Simulation summary

| Formula | Symmetry | Case | Method | Remark | Result |
|---|---|---|---|---|---|
| BaCaPdCd | R3m, No. 160 | - | DFT (PBEsol) | - | softest optical mode frequency at q = 0 (negative if unstable) 63.42 cm⁻¹ |
| AgCu$_{2}$AsTe$_{4}$ | I-4, No. 82 | - | r2SCAN+rVV10 | - | bulk modulus 56 GPa |
| Rb2Au2PaTe4 | C2/m | - | r2SCAN+rVV10 | - | m*$_{h}$,b 2.3 m₀ |
| SnGe$_{2}$ | C2/m, No. 12 | - | r2SCAN+rVV10 | doubtful: it includes the strain energy of another functional's geometry | heat of formation 0.0 eV/atom |
| Li6UO6 | R-3m | +3% uniaxial strain along [1-100] | DFT (PBEsol) | - | theoretical energy gap 2.2 eV |
| Ba$_{2}$Rh$_{4}$Ge$_{5}$ | Cmcm, No. 63 | - | r2SCAN meta-GGA | - | mean net atomic charge of Ba from Bader analysis 1.25 e; mean net atomic charge of Rh from Bader analysis -0.67 e; mean net atomic charge of Ge from Bader analysis 0.04 e |
| TiNi$_{9}$In$_{2}$ | P4/mmm, No. 123 | - | r2SCAN meta-GGA | - | mean Bader atomic volume of titanium 8.9 Å^3; mean Bader atomic volume of nickel 12.2 Å^3; mean Bader atomic volume of indium 14.0 Å^3 |
| BaAg$_{2}$(011) on top of Pd$_{13}$Te$_{3}$(111) | - | - | r2SCAN+rVV10 | - | interfacial work of separation 2.34 J m⁻²; shortest distance across the interface 2.63 Å; contact potential difference V$_{CPD}$ -2.39 eV |
| Sn4SSe3 | Pmmm | - | r2SCAN meta-GGA | - | softest optical mode frequency at q = 0 (negative if unstable) -102.3 cm⁻¹ |
| interface of β-Ga1.5In0.5O3 with β-Al0.25In0.25Ga1.5O3, pseudomorphic on β-Ga1.5In0.5O3(001) | - | - | a dielectric-dependent hybrid + SOC | this method failed a lab check: barrier for holes | valence-band edge of β-Ga1.5In0.5O3 above that of β-Al0.25In0.25Ga1.5O3 0.00793 eV |
| L12 TaCo3 | Pm-3m | - | OFR2 | - | theoretical energy gap 0.0 eV |
| Pb3P4O13 | P-1 | - | the Bethe-Salpeter equation for an X-ray absorption spectrum (on r2SCAN's bands) | - | BSE-calculated cross-section σ at the first peak of the oxygen K-edge NEXAFS spectrum 1.54 Mb |